First-principles data

cubic Pt₂La₂O₇ (No. 227) was studied in r2SCAN, where its position of the strongest infrared absorption band equals 545 1/cm, its absolute infrared intensity of the most intense band equals 3902 km/mol, its sum of infrared (IR) band intensities equals 6918 km/mol and its highest longitudinal-optic (LO) polar mode frequency equals 614 1/cm.

Within r²SCAN+U and HSE06, monoclinic CrGaO₃ (No. 15) is found to have a position of the strongest infrared absorption band of 571 1/cm, an absolute infrared intensity of the most intense band of 640 km/mol, a sum of infrared (IR) band intensities of 3418 km/mol and a highest longitudinal-optic (LO) polar mode frequency of 803 1/cm.

Ni₂FeO₅B ludwigite was studied in r²SCAN+U and HSE06, where its position of the strongest infrared absorption band equals 1220 1/cm, its absolute infrared intensity of the most intense band equals 1495 km/mol, its sum of infrared (IR) band intensities equals 7236 km/mol and its highest longitudinal-optic (LO) polar mode frequency equals 1338 1/cm.

Within r2SCAN, ZnIn2TiO6 (R3) is found to have a position of the strongest infrared absorption band of 434 1/cm, an absolute infrared intensity of the most intense band of 2362 km/mol, a sum of infrared (IR) band intensities of 9633 km/mol and a highest longitudinal-optic (LO) polar mode frequency of 713 1/cm.

2H-AlCuO₂ was studied in r2SCAN, where its position of the strongest infrared absorption band equals 507 1/cm, its absolute infrared intensity of the most intense band equals 1632 km/mol, its sum of infrared (IR) band intensities equals 2606 km/mol and its highest longitudinal-optic (LO) polar mode frequency equals 881 1/cm.

Within r²SCAN+rVV10 and r²SCAN, rhombohedral Au₃AgS₂ (No. 166) is found to have a position of the strongest infrared absorption band of 341 1/cm, an absolute infrared intensity of the most intense band of 120 km/mol, a sum of infrared (IR) band intensities of 193 km/mol and a highest longitudinal-optic (LO) polar mode frequency of 395 1/cm.

α-AlKH₄ was studied in r2SCAN, where its position of the strongest infrared absorption band equals 697 1/cm, its absolute infrared intensity of the most intense band equals 913 km/mol, its sum of infrared (IR) band intensities equals 5115 km/mol and its highest longitudinal-optic (LO) polar mode frequency equals 1849 1/cm.

tetragonal MgBaAsF (No. 129) was studied in r2SCAN, where its position of the strongest infrared absorption band equals 232 1/cm, its absolute infrared intensity of the most intense band equals 429 km/mol, its sum of infrared (IR) band intensities equals 1248 km/mol and its highest longitudinal-optic (LO) polar mode frequency equals 331 1/cm.

Within r2SCAN, monoclinic GaAs₃O₉ (No. 9) is found to have a position of the strongest infrared absorption band of 869 1/cm, an absolute infrared intensity of the most intense band of 1194 km/mol, a sum of infrared (IR) band intensities of 8258 km/mol and a highest longitudinal-optic (LO) polar mode frequency of 1017 1/cm.

monoclinic VLiRb₂Cl₆ (No. 12) was studied in r²SCAN+U and HSE06, where its position of the strongest infrared absorption band equals 248 1/cm, its absolute infrared intensity of the most intense band equals 562 km/mol, its sum of infrared (IR) band intensities equals 2168 km/mol and its highest longitudinal-optic (LO) polar mode frequency equals 359 1/cm.

Within r2SCAN, orthorhombic Cu₃PSe₂S₂ (No. 31) is found to have a position of the strongest infrared absorption band of 414 1/cm, an absolute infrared intensity of the most intense band of 474 km/mol, a sum of infrared (IR) band intensities of 1182 km/mol and a highest longitudinal-optic (LO) polar mode frequency of 434 1/cm.

tetragonal Ag₃AsS₄ (No. 121) was studied in r2SCAN, where its position of the strongest infrared absorption band equals 357 1/cm, its absolute infrared intensity of the most intense band equals 821 km/mol, its sum of infrared (IR) band intensities equals 1672 km/mol and its highest longitudinal-optic (LO) polar mode frequency equals 381 1/cm.

cubic KCdF3 (Pm-3m) was studied in r2SCAN, where its position of the strongest infrared absorption band equals 444 1/cm, its absolute infrared intensity of the most intense band equals 496 km/mol, its sum of infrared (IR) band intensities equals 939 km/mol and its highest longitudinal-optic (LO) polar mode frequency equals 501 1/cm.

Within r2SCAN, Ba5Nb4O15 (P-3m1) is found to have a position of the strongest infrared absorption band of 107 1/cm, an absolute infrared intensity of the most intense band of 6130 km/mol, a sum of infrared (IR) band intensities of 31549 km/mol and a highest longitudinal-optic (LO) polar mode frequency of 855 1/cm.

Ca[B(OH)4]2 (P-1) was studied in r²SCAN+rVV10 and r²SCAN, where its position of the strongest infrared absorption band equals 3285 1/cm, its absolute infrared intensity of the most intense band equals 2588 km/mol, its sum of infrared (IR) band intensities equals 17580 km/mol and its highest longitudinal-optic (LO) polar mode frequency equals 3760 1/cm.

orthorhombic CaZn₂Si₂O₇·H₂O (No. 41) was studied in r2SCAN, where its position of the strongest infrared absorption band equals 939 1/cm, its absolute infrared intensity of the most intense band equals 1167 km/mol, its sum of infrared (IR) band intensities equals 10209 km/mol and its highest longitudinal-optic (LO) polar mode frequency equals 3498 1/cm.

tetragonal InNi₂Zr₂Sb (No. 122) was studied in r2SCAN, where its position of the strongest infrared absorption band equals 222 1/cm, its absolute infrared intensity of the most intense band equals 672 km/mol, its sum of infrared (IR) band intensities equals 1905 km/mol and its highest longitudinal-optic (LO) polar mode frequency equals 253 1/cm.

Within r²SCAN+rVV10 and HSE06, triclinic C₁₀H₈MnN₆O₄S₂ (No. 2) is found to have a position of the strongest infrared absorption band of 2064 1/cm, an absolute infrared intensity of the most intense band of 3832 km/mol, a sum of infrared (IR) band intensities of 12935 km/mol and a highest longitudinal-optic (LO) polar mode frequency of 3233 1/cm.

Ag2HgSiS4 (Pmn21) was studied in r2SCAN, where its position of the strongest infrared absorption band equals 474 1/cm, its absolute infrared intensity of the most intense band equals 730 km/mol, its sum of infrared (IR) band intensities equals 2723 km/mol and its highest longitudinal-optic (LO) polar mode frequency equals 534 1/cm.

Within r²SCAN and HSE06, tetragonal Cu₂La₂SrO₆ (No. 139) is found to have a position of the strongest infrared absorption band of 614 1/cm, an absolute infrared intensity of the most intense band of 1837 km/mol, a sum of infrared (IR) band intensities of 7924 km/mol and a highest longitudinal-optic (LO) polar mode frequency of 683 1/cm.

cubic Al₃GaN₄ (No. 215) was studied in r2SCAN, where its position of the strongest infrared absorption band equals 671 1/cm, its absolute infrared intensity of the most intense band equals 4079 km/mol, its sum of infrared (IR) band intensities equals 7912 km/mol and its highest longitudinal-optic (LO) polar mode frequency equals 874 1/cm.

GaAl2(PO4)3 (C2) was studied in r2SCAN, where its position of the strongest infrared absorption band equals 1099 1/cm, its absolute infrared intensity of the most intense band equals 1812 km/mol, its sum of infrared (IR) band intensities equals 13214 km/mol and its highest longitudinal-optic (LO) polar mode frequency equals 1240 1/cm.

Within r²SCAN+U and HSE06, triclinic Fe₂P₂O₇ (No. 2) is found to have a position of the strongest infrared absorption band of 1073 1/cm, an absolute infrared intensity of the most intense band of 2196 km/mol, a sum of infrared (IR) band intensities of 8870 km/mol and a highest longitudinal-optic (LO) polar mode frequency of 1220 1/cm.

hexagonal ZnS was studied in r2SCAN, where its position of the strongest infrared absorption band equals 275 1/cm, its absolute infrared intensity of the most intense band equals 340 km/mol, its sum of infrared (IR) band intensities equals 527 km/mol and its highest longitudinal-optic (LO) polar mode frequency equals 343 1/cm. Measurements on ZnS (phase not stated) find a zone-centre LO phonon of 353 cm⁻¹ (single crystal, Raman scattering).

monoclinic MoSmO₄Cl (No. 12) was studied in r2SCAN, where its position of the strongest infrared absorption band equals 905 1/cm, its absolute infrared intensity of the most intense band equals 1462 km/mol, its sum of infrared (IR) band intensities equals 5416 km/mol and its highest longitudinal-optic (LO) polar mode frequency equals 997 1/cm.

Within r²SCAN+rVV10 and r²SCAN, triclinic As₂Te₂S (No. 2) is found to have a position of the strongest infrared absorption band of 358 1/cm, an absolute infrared intensity of the most intense band of 257 km/mol, a sum of infrared (IR) band intensities of 782 km/mol and a highest longitudinal-optic (LO) polar mode frequency of 370 1/cm.

Within r²SCAN and HSE06, Sr3Ru2O9 (P-1) is found to have a position of the strongest infrared absorption band of 672 1/cm, an absolute infrared intensity of the most intense band of 903 km/mol and a sum of infrared (IR) band intensities of 8884 km/mol.

Within r²SCAN+rVV10 and r²SCAN, orthorhombic In₄Te₃ (No. 58) is found to have a position of the strongest infrared absorption band of 102 1/cm, an absolute infrared intensity of the most intense band of 200 km/mol, a sum of infrared (IR) band intensities of 1519 km/mol and a highest longitudinal-optic (LO) polar mode frequency of 205 1/cm.

Within r2SCAN, Ca2GeSiN4 (I-4) is found to have a position of the strongest infrared absorption band of 636 1/cm, an absolute infrared intensity of the most intense band of 2717 km/mol, a sum of infrared (IR) band intensities of 8734 km/mol and a highest longitudinal-optic (LO) polar mode frequency of 936 1/cm.

monoclinic CoMgP₄O₁₂ (No. 15) was studied in r²SCAN+U and HSE06, where its position of the strongest infrared absorption band equals 1000 1/cm, its absolute infrared intensity of the most intense band equals 2354 km/mol, its sum of infrared (IR) band intensities equals 12664 km/mol and its highest longitudinal-optic (LO) polar mode frequency equals 1376 1/cm.

Within r²SCAN+U and HSE06, monoclinic Al₇FeBi₄O₁₈ (No. 3) is found to have a position of the strongest infrared absorption band of 692 1/cm, an absolute infrared intensity of the most intense band of 2901 km/mol, a sum of infrared (IR) band intensities of 25848 km/mol and a highest longitudinal-optic (LO) polar mode frequency of 952 1/cm.

Within r²SCAN and HSE06, BaRuSbO6 (P312) is found to have a position of the strongest infrared absorption band of 468 1/cm, an absolute infrared intensity of the most intense band of 3626 km/mol, a sum of infrared (IR) band intensities of 7485 km/mol and a highest longitudinal-optic (LO) polar mode frequency of 684 1/cm.